* HfS₂Cl₂ [C2/m], two-dimensional structure, 1L nanosheet: HSE06+D3 cleaving energy 0.18 J m⁻²
* TaI₂Cl₂ [Immm]: r2SCAN+rVV10 density of states effective mass for electrons 2.6 m_e, conduction-band effective DOS at room temperature 1.1e+20 cm^-3, spacing of the two lowest CBs 0.31 eV, hole eff. mass 4.7 m_e, m_dh* 11 m_e, VB effective density of states at room temperature 9.3e+20 cm^-3
* La₄MnOS₆ [P6₃mc]: r2SCAN largest sphere-integrated spin magnetic moment 4.25 Bohr magnetons, avg. spin splitting (VBM − 1 eV to VBM) 0.011 eV, mean spin-splitting energy over the first 1 eV of the unoccupied bands 0.003 eV, E(best non-AM order) − E(best AM order) 0.1 meV per magnetic atom
* TiNi₅Sb [P4/mmm]: r2SCAN imaginary part of the interband dielectric function at 0.5 eV 26, imaginary part of the interband dielectric function at 0.75 eV 64, imaginary part of the interband dielectric function at 1 eV 49, imaginary part of the interband dielectric function at 1.25 eV 49, imaginary part of the interband dielectric function at 1.5 eV 64, imaginary part of the interband dielectric function at 2 eV 30
* ZrNi₂Rh [P4/mmm]: r2SCAN absorptive part ε_2 of the interband dielectric function averaged from 800 to 2500 nm 20
* CoNi4 [R-3m]: r2SCAN magnetization M 0.96 μ_B/atom
* Sc₂PtGa₃ [P3m1]: r2SCAN Sc 3d PDOS per atom integrated over occupied states 1.8, band center ε_3d − E_F of occupied Sc states -2.01 eV, Pt 5d PDOS per atom integrated over occupied states 8.9, band center ε_5d − E_F of occupied Pt states -3.62 eV, Ga 4s PDOS per atom integrated over occupied states 1.1, band center ε_4s − E_F of occupied Ga states -6.91 eV
* AgZn₃F₈ [Cm]: r2SCAN bulk modulus 45 GPa